Computed values

Ni<sub>5</sub>Co<sub>5</sub>Fe<sub>2</sub> in C2/m; GGA-PBEsol; net moment: 16.38 μB/formula unit
Sn<sub>2</sub>AuSc<sub>2</sub>Li in P-4m2; r2SCAN+rVV10; total spin moment: 0.00 μB/formula unit
Ruddlesden–Popper PbCs<sub>2</sub>I<sub>2</sub>Cl<sub>2</sub>; r2SCAN+rVV10; magnetic moment: 0.00 μB per formula unit
LuSb3F12 in No. 8; r2SCAN meta-GGA; net magnetic moment: 0.00 μB per formula unit
Cr<sub>2</sub>MoGe in Ama2; r2SCAN meta-GGA; total magnetic moment: 0.00 μB/formula unit
AuCu<sub>6</sub>Ge in P-6m2; r2SCAN meta-GGA; total spin moment: 0.00 μB/formula unit
Hf<sub>3</sub>CaN<sub>4</sub> in R-3m; r2SCAN meta-GGA; net magnetic moment: 0.00 μB per formula unit
Fe<sub>2</sub>YB<sub>2</sub> in I4/mmm; GGA-PBE; total magnetic moment: 1.32 μB/formula unit
AlGaCo in Pnma; r2SCAN meta-GGA; magnetic moment: 0.00 μB/formula unit
Pu<sub>2</sub>Br<sub>5</sub> in P2<sub>1</sub>/m; r2SCAN+rVV10; magnetic moment per formula unit: 11.00 μB
CdNaP in P4/nmm; r2SCAN meta-GGA; magnetic moment: 0.00 μB per formula unit
AlGa<sub>2</sub>N<sub>3</sub> in Imm2; r2SCAN meta-GGA; total spin moment: 0.00 μB per formula unit
LiAlC<sub>2</sub>O<sub>6</sub> in R-3; r2SCAN+rVV10; magnetic moment per formula unit: 0.00 μB
Sc7Zr11HgB34Bi in P3m1; r2SCAN meta-GGA; net magnetic moment: 0.00 μB/formula unit
C15 Co<sub>2</sub>Sc; r2SCAN0 (remark: in its own antiferromagnetic order); total magnetic moment: 0.00 μB/formula unit
NiSeO<sub>4</sub> (nickel selenate) in Cmcm; r2SCAN+U; total magnetic moment: 0.00 μB per formula unit
Na<sub>3</sub>HTe in P6<sub>3</sub>/mmc; r2SCAN+rVV10; magnetic moment: 0.00 μB/formula unit
RuUSb in P-62m; r2SCAN+rVV10; total magnetic moment: 2.23 μB per formula unit
Pt<sub>2</sub>NiScLa<sub>2</sub>C<sub>4</sub> in Pm; r2SCAN meta-GGA; magnetic moment per formula unit: 0.00 μB
Ca2VO4 in I41/amd; r2SCAN+U (remark: the magnetic order is undecided); magnetic moment per formula unit: 1.00 μB
Al<sub>4</sub>Co<sub>5</sub>Nb in P4/mmm; r2SCAN meta-GGA; total magnetic moment: 0.00 μB/formula unit
CsPbIBr<sub>2</sub> (cesium lead iodide dibromide) in P4/mbm; r2SCAN meta-GGA; magnetic moment: 0.00 μB per formula unit
WMn in Cmmm; rSCAN (remark: another spin order may be lower); magnetic moment: 2.02 μB/formula unit
Ba<sub>6</sub>SrZrB<sub>6</sub>O<sub>18</sub> in R-3; r2SCAN meta-GGA; magnetic moment: 0.00 μB/formula unit
Ge<sub>3</sub>Se<sub>2</sub>S in C2/m; r2SCAN meta-GGA; net magnetic moment: 0.00 μB per formula unit
PtLi<sub>2</sub> in P-3m1; r2SCAN meta-GGA; net moment per formula unit: 0.00 μB
CrNi<sub>6</sub>O<sub>8</sub> in P-4m2; r2SCAN+U+rVV10; net magnetic moment: 0.00 μB per formula unit
lacunar spinel V<sub>4</sub>AlS<sub>8</sub> in F-43m; BLYP; total spin moment per formula unit: 5.00 μB
CoO<sub>2</sub> (cobalt dioxide) in P-4m2; r2SCAN+U; total spin moment: 0.00 μB/formula unit
Ba3Te2O9 in R-3c; r2SCAN+rVV10; total magnetic moment per formula unit: 0.00 μB
Nb2CH in R-3m; r2SCAN meta-GGA; magnetic moment: 0.00 μB/formula unit
KPF6 in R-3; r2SCAN0; magnetic moment: 0.00 μB per formula unit